C4H12BrN (space group P4/nmm)
functional: r2SCAN+rVV10
unit cell volume (36 atoms): 306.7 Å³

Cs2SnCl5Br (space group I4mm)
functional: r2SCAN meta-GGA
unit cell volume (Z = 2): 592.0 Å³
volume per atom: 32.89 Å³

Sr2NI (space group R-3m)
functional: optB88-vdW
unit cell volume (hexagonal axes, Z = 3): 323.8 Å³

KGdMo2O8 (space group Pbcn)
functional: r2SCAN meta-GGA
unit cell volume: 754.6 Å³
number of formula units Z: 4
volume per atom: 15.72 Å³